First-principles data

With HSE06, we obtain for the (0 1 0) surface of Cl2H3Rb5 (space group C2/m) (thickness t = 8.7 Å) (remark: doubtful: the cells may differ in a second way, such as a distortion that only some of them made, so their differences needn't come from the stated change) a calculated energy gap of 3.55 eV.
Calculations on Au3Ni5 (space group I-4m2) (spins ferromagnetic) with HSE06 yield a calculated energy gap of 0.00 eV.